1. Ba2ZrSe4 (P21/m): r2SCAN+rVV10 unit cell volume 464.4 Å³, number of atoms in the cell 14
2. Co4Ni3Cu (I4/mmm, #139): DFT-r2SCAN volume of the conventional unit cell 172.6 Å³, number of atoms in the cell 16
3. Zr2N2O (I4/mmm): DFT-PBE unit cell volume 179.4 Å³, number of formula units Z 2
4. Rh3Zn2In (P4/mmm, #123): SevenNet-0 (machine-learned potential) unit-cell volume 89.75 Å³, number of atoms in the cell 6
5. HgZn5S4Te2 (R3): DFT-r2SCAN unit cell volume (hexagonal axes, Z = 3) 842.8 Å³
6. Ru2CoPdSi8 (R-3m, #166): SevenNet-0 (machine-learned potential) unit-cell volume (hexagonal axes) 529.2 Å³, number of formula units Z 3
7. PtNi4 (I4/m): MACE-MPA-0 (machine-learned potential) unit cell volume (Z = 2) 119.6 Å³
8. Mg3Hg5S5Te3 (P3m1, #156): DFT-r2SCAN unit-cell volume 452.7 Å³, number of formula units Z 1
9. AsOF (Cc, #9): PBEsol+D3(BJ) cell volume V 174.9 Å³, number of atoms in the cell 12
10. HgZn3S2Se2 (Pm, #6): DFT (LDA) unit cell volume (8 atoms) 173.1 Å³
11. Bi2IrO5 (Pc, #7): r2SCAN+rVV10 unit cell volume 441.3 Å³, number of formula units Z 4
12. potassium fluoride (Fm-3m, #225): DFT-r2SCAN conventional cell volume (Z = 4) 150.3 Å³
13. C26H16N2S2 (P-1, #2): r2SCAN+rVV10 volume of the unit cell (46 atoms) 451.3 Å³
14. 2H-indium arsenide: DFT-r2SCAN unit cell volume (4 atoms) 113.9 Å³
15. FeCo14Ga (Cmmm, #65): DFT-r2SCAN unit cell volume (Z = 2) 357.1 Å³, volume per atom 11.16 Å³
16. Ru3IrGaGe3 (R3, #146): DFT-r2SCAN unit-cell volume (hexagonal axes, Z = 3) 343.7 Å³